Computed values

r²SCAN predicts that rubidium auride (Pm-3m) has a unit cell volume (Z = 1) of 69.10 Å³ and a volume per atom of 34.55 Å³.
GGA-PBEsol gives diamond cubic tin a unit cell volume (8 atoms) of 279.4 Å³.